DFT results

HSE06 with spin–orbit coupling gives the InxAl1−xP (x = 0.3125)/GaAs heterojunction on In0.5625Ga0.4375P(001) a conduction-band offset (GaAs minus In0.3125Al0.6875P) of -0.036 eV, a valence-band offset (In0.3125Al0.6875P minus GaAs) of -0.766 eV, a calculated bandgap of In0.3125Al0.6875P of 2.017 eV and a calculated bandgap of GaAs of 1.215 eV.
PBEsol gives Ga2Se2Te (space group No. 71) a lowest optical-branch frequency at the BZ center (negative for an imaginary mode) of -99.88 cm^-1.